First-principles data

At the r2SCAN+rVV10 level, Au1 Br3 H3 S1 (Pc, #7) shows a mean Bader basin volume (Au) of 21.1 Å³, a mean Bader basin volume (H) of 5.2 Å³, a mean Bader basin volume (S) of 24.6 Å³ and a mean Bader basin volume (Br) of 33.7 Å³.